{"formula": "nickel(III) oxyhydroxide", "sg": "C2/c", "xc": "r2SCAN", "conventional cell volume (Z = 8) [Å³]": 268.2}
{"formula": "double perovskite Ba2ScNbO6", "sg": "Fm-3m", "xc": "PET-OMat-S+D3(BJ) (machine-learned potential)", "conventional cell volume [Å³]": 567.9, "number of atoms in the cell": 40}
{"formula": "SnSrHfTiO6", "sg": "Pmm2", "xc": "SevenNet-l3i5 (machine-learned potential)", "volume of the conventional unit cell (10 atoms) [Å³]": 137.7}
{"formula": "SrZn3Sb3", "sg": "P63/m", "xc": "r2SCAN+rVV10", "unit cell volume [Å³]": 417.2, "number of atoms in the cell": 14}
{"formula": "Pt3Au7", "sg": "Amm2", "xc": "EAM (force field)", "unit cell volume [Å³]": 327.4, "number of formula units Z": 2, "volume per atom [Å³]": 16.37}
{"formula": "NaTl4In5Se10", "sg": "I4/mcm", "xc": "r2SCAN+rVV10", "conventional cell volume (Z = 4) [Å³]": 2194, "volume per atom [Å³]": 27.43}
{"formula": "Rb5K2Te3", "sg": "Cmcm", "xc": "r2SCAN+rVV10", "cell volume V (40 atoms) [Å³]": 2084, "volume per atom [Å³]": 52.11}
{"formula": "TiNb3Co8", "sg": "P3m1", "xc": "PET-OMat-S (machine-learned potential)", "cell volume V (12 atoms) [Å³]": 150.7}
{"formula": "Mn3Ni2Be20Al5", "sg": "C2", "xc": "r2SCAN", "volume of the unit cell [Å³]": 552.6, "number of formula units Z": 2, "volume per atom [Å³]": 9.210}
{"formula": "CoNiCu4", "sg": "Cm", "xc": "PBEsol", "cell volume V [Å³]": 132.0, "number of formula units Z": 2, "volume per atom [Å³]": 11.00}
{"formula": "beryllium diphosphide", "sg": "C2/c", "xc": "r2SCAN+rVV10", "cell volume V [Å³]": 753.1, "number of formula units Z": 16, "volume per atom [Å³]": 15.69}
{"formula": "lithium tetrathioantimonate", "sg": "I-43m", "xc": "AM05", "unit cell volume [Å³]": 317.4, "number of atoms in the cell": 16}
{"formula": "Li16Mn7MoTe8O48", "sg": "R3", "xc": "r2SCAN+U", "unit cell volume (hexagonal axes, Z = 3) [Å³]": 2285, "volume per atom [Å³]": 9.520}
{"formula": "Ge2Si7C", "sg": "R3m", "xc": "r2SCAN", "unit cell volume (hexagonal axes, 30 atoms) [Å³]": 558.4}
{"formula": "NaAlSn2O6", "sg": "R3", "xc": "r2SCAN", "unit-cell volume (hexagonal axes, Z = 3) [Å³]": 334.7, "volume per atom [Å³]": 11.16}
{"formula": "CaPbPt6O8", "sg": "Pm-3", "xc": "PBE", "conventional cell volume (16 atoms) [Å³]": 205.6}